DFT results

With r²SCAN, we obtain for Y2Ag3 [I4/mmm, no. 139] a ρ_0λ along c of 14.98 10⁻¹⁶ Ω m².